Calculations on Mo2As3 (#12) with DFT-r2SCAN yield an interband ε2 at 0.5 eV of 40, an interband ε2 at 0.75 eV of 32, an interband ε2 at 1 eV of 21, an interband ε2 at 1.25 eV of 21, an interband ε2 at 1.5 eV of 20 and an interband ε2 at 2 eV of 15.
Calculations on CdAt2 (P-3m1) with r²SCAN+rVV10 yield an E above hull of 0.0 meV atom⁻¹, a density of 7.64 g/cm^3 and a formation energy per atom including spin-orbit coupling of -0.431 eV per atom.
Calculations on PdAuSb (I4mm) with DFT-r2SCAN yield an E_f of -0.15 eV per atom.
With r²SCAN+rVV10, we obtain for C6H6N4O (#14) a mh* (6° from a*) of 0.75 m_0, an effective mass of holes at 6° to the c-axis of 3.3 m_0 and a hole effective mass along b of 4.9 m_0.
With DFT-r2SCAN, we obtain for the (210) face of Heusler Co2MnSb an E_surf of 1.82 J/m².
With r²SCAN+U+rVV10, we obtain for PbMn2Br6 (C2/m) a largest local spin moment inside an integration sphere of 4.57 μB.
Calculations on the (100) surface of Ag2CuVTe4 (P-42m) (ending in half a plane of Ag over 2 Te) with r²SCAN+rVV10 yield an E_surf of 0.43 J/m².
With WC, we obtain for In2CuAg (Pm) (remark: doubtful) an average electron speed at the Fermi level of 10.29 10⁵ m/s.
Calculations on Ta2WNbSe8 (#187) with r²SCAN+D3(BJ) yield a volume per atom of 21.8 A^3/atom.
Calculations on LaAc2ThP4 (#10) with r²SCAN+rVV10 yield an average atomic basin volume of lanthanum from Bader analysis of 22.3 Å³, an average atomic basin volume of actinium from Bader analysis of 26.0 Å³, an average atomic basin volume of thorium from Bader analysis of 23.3 Å³ and an average atomic basin volume of phosphorus from Bader analysis of 32.5 Å³.
Calculations on magnesium sulfide (#160) with DFT-r2SCAN yield a max. thickness-shear k² of 5.4 %, a largest thin-film piezoelectric coefficient e31,f of 0.37 C m⁻² and a largest energy harvesting figure of merit e31,f²/ε of 2.4 GPa.
With r²SCAN+rVV10, we obtain for CsInSnCl6 (#149) an absolute value of eQV_zz/h at the indium nucleus of 7.09 MHz, an In NQR frequency ν_NQR (highest line) of 1.18 MHz, a principal component of the electric field gradient at the tin site of 2.26 ×10²¹ V/m², a (Vxx − Vyy)/Vzz at the Sn site of 0.00, a principal component of the electric field gradient at the chlorine site of 9.62 ×10²¹ V/m² and a (Vxx − Vyy)/Vzz at the Cl site of 0.80.
Calculations on a neutral Te monovacancy (VTe) in Mo2SSe2Te (#160) (24-atom supercell, referenced to the pure elements) with rVV10 yield a formation enthalpy of 1.76 eV.
With DFT-r2SCAN, we obtain for In3NP2 (#186) a lowest optical phonon frequency at Γ (imaginary shown as negative) of 32.96 cm-1.
Calculations on an Au monovacancy (VAu) in AuAsO4 (#15) (assuming phase equilibrium with the bulk decomposition products) with r²SCAN with HSE06 band edges yield a formation energy E_f of the defect with charge +1 for a Fermi level at the top of the valence band of 3.10 eV, a formation energy E_f of the defect with charge 0 for a Fermi level at the top of the valence band of 5.04 eV, a formation energy E_f of the defect with charge -1 for a Fermi level at the top of the valence band of 6.70 eV, a formation energy E_f of the defect with charge -2 for a Fermi level at the top of the valence band of 9.78 eV and a formation energy E_f of the defect with charge -3 for a Fermi level at the top of the valence band of 13.31 eV.
Calculations on R-3m CdCN2(01-12) deposited on Cmcm Ta3N5(110) with r²SCAN+rVV10 yield a separation work of 1.61 J/m², a shortest nearest-neighbour distance across the interface of 2.21 Å and an interface dipole potential step ΔV of -1.13 eV.
Calculations on CaSc3Cu8 (#156) with DFT-r2SCAN yield a minimum Cu–Cu interatomic distance of 2.48 Å, a first-neighbor distance r(Sc–Cu) of 2.82 Å and a first-neighbor distance r(Ca–Cu) of 2.97 Å.
With r²SCAN+U, we obtain for KV(SO4)2 (#148) a Nv at 300 K of 6.7e+20 per cm³, an E(VB) − E(VB−1) in the spin channel of the valence-band maximum of 0.11 eV and an energy spacing ΔE between the α- and β-spin valence-band tops of 1.50 eV.
With DFT-PBEsol, we obtain for NaCaClBr2 (#63) a lowest optical phonon frequency at Γ (imaginary shown as negative) of 28.13 cm-1.
With DFT-PBEsol, we obtain for In2Mg (#140) a lowest optical phonon frequency at Γ (imaginary shown as negative) of 22.38 cm-1.
Calculations on SiCO4 (#1) with SevenNet-0 (machine-learned potential) yield an incompressibility of 59 GPa.
With r²SCAN+rVV10, we obtain for La2ScZrSb4 (#10) an average interband contribution to Im(ε) in the 800–2500 nm range of 8.6.
With DFT-HSE06, we obtain for Ag on Zn's site next to Cl on S's site in zinc-blende ZnS (F-43m) a binding energy for p-type limit, EF = Ev (energy released on pairing) of 0.31 eV, a binding energy for EF = Ev + Eg/2 (energy released on pairing) of 0.75 eV, a binding energy for n-type limit, EF = Ec (energy released on pairing) of 0.75 eV and a binding energy for neutral pair from neutral constituents (energy released on pairing) of 3.53 eV.
Calculations on NdMgPt (P-62m) with DFT-r2SCAN yield an incompressibility of 83 GPa.